Crystal	Symmetry	Method	Remark	Result
La₄As₃N	Pm3̄m, #221	RPBE	-	conventional cell volume 225.7 Å³; number of atoms in the cell 8
Na₂CuPS₄	I4̄2m, #121	PBEsol	-	cell volume (Z = 2) 339.8 Å³; volume per atom 21.24 Å³
Tl(IO₃)(SeO₄)	P2₁, #4	r²SCAN+rVV10	-	cell volume V (20 atoms) 283.4 Å³
LuNbO₄	P2/c, #13	r²SCAN+D3(BJ)	-	unit cell volume 139.9 Å³; number of atoms in the cell 12
Cr₄O₅	I4̄m2, #119	r2SCAN	-	unit cell volume 188.6 Å³; number of formula units Z 2
InGaSe₂	P6̄m2, #187	PBE+D3(BJ)	-	unit cell volume 214.7 Å³; number of atoms in the cell 8
Co6NiPdSi8	R3	GFN1-xTB (tight binding)	-	conventional cell volume (hexagonal axes, 48 atoms) 575.3 Å³
Ir₃Rh₃Pt₂Al₈	Fmm2, #42	HSE06	-	cell volume (Z = 4) 864.9 Å³
Y₂Pt₂O₇	Imma, #74	HSE06	-	unit-cell volume 521.0 Å³; number of formula units Z 4
KH	R3m, #160	TPSS	-	unit cell volume (hexagonal axes) 274.6 Å³; number of formula units Z 6
PbSi₃CGe₃	P3m1, #156	r2SCAN	-	unit cell volume (8 atoms) 164.7 Å³
USi2	I41/amd	LAK	-	unit cell volume 228.7 Å³; number of atoms in the cell 12; volume per atom 19.06 Å³
BaCaS₂	R3̄m, #166	r2SCAN	-	unit-cell volume (hexagonal axes) 334.6 Å³; number of formula units Z 3
Co₅Ni₃Pt₇	Cmmm, #65	r2SCAN	-	volume of the unit cell (60 atoms) 790.2 Å³
Ho3Cu4Ge4	Immm	r2SCAN	-	volume of the unit cell (22 atoms) 378.2 Å³; volume per atom 17.19 Å³
Pt₂Au	Immm, #71	rSCAN	-	unit-cell volume 96.13 Å³; number of formula units Z 2
Ag	R3̄m, #166	PET-OMAD-S (machine-learned potential)	-	volume of the unit cell (hexagonal axes) 149.7 Å³; number of atoms in the cell 9
Ti2CoNiSi2	R3m	PBEsol	-	cell volume (hexagonal axes, Z = 3) 257.6 Å³; volume per atom 14.31 Å³
Sn₉Si	R3m, #160	HSE06	-	unit cell volume (hexagonal axes, 30 atoms) 1006 Å³
CdZn₃Se₄	R3m, #160	CAM-B3LYP	-	unit cell volume (hexagonal axes) 589.6 Å³; number of formula units Z 3
SrHfSi₃O₉	P6̄c2, #188	PBEsol	-	unit cell volume 380.0 Å³; number of atoms in the cell 28
SrPbO2	Pmmn	PBEsol	-	conventional cell volume (8 atoms) 167.4 Å³; volume per atom 20.92 Å³
corundum-type Mg₄Ta₂O₉	P3̄c1, #165	r2SCAN	-	cell volume 322.8 Å³; number of atoms in the cell 30; volume per atom 10.76 Å³
Ba5Ge2N6	P212121	r2SCAN	-	unit cell volume 1032 Å³; number of atoms in the cell 52; volume per atom 19.85 Å³
cubic perovskite CaFeO₃	Pm3̄m, #221	r²SCAN+rVV10	-	unit cell volume 52.12 Å³; number of formula units Z 1
V₄FeSe₄	I4/m, #87	PBEsol	-	cell volume (Z = 2) 283.0 Å³; volume per atom 15.72 Å³
Ti5Sb3	I4/mcm	PBEsol	-	volume of the unit cell 581.8 Å³; number of formula units Z 4
HInO₂	R3m, #160	AM05	-	unit cell volume (hexagonal axes, 12 atoms) 131.9 Å³; volume per atom 10.99 Å³
cubic perovskite LaAlO₃	-	r2SCAN	-	cell volume V (5 atoms) 54.17 Å³
DyNi4In	F-43m	r2SCAN	-	unit cell volume (Z = 4) 338.9 Å³; volume per atom 14.12 Å³
MnCu₃	Pm3̄m, #221	PBEsol	not the ground state	unit cell volume (Z = 1) 48.05 Å³
ThRhP	P6̄m2, #187	r2SCAN	-	unit cell volume 59.13 Å³; number of atoms in the cell 3